Within r2SCAN meta-GGA, NaRa2ReO6 (Fm-3m) is found to have a shortest Re–O bond length of 1.88 Å, a shortest Na–O bond length of 2.33 Å and a shortest Ra–O bond length of 2.99 Å.

Within r2SCAN meta-GGA, Zr6CCl14 (Cmce) is found to have a shortest Zr–C bond length of 2.24 Å and a shortest Zr–Cl bond length of 2.50 Å.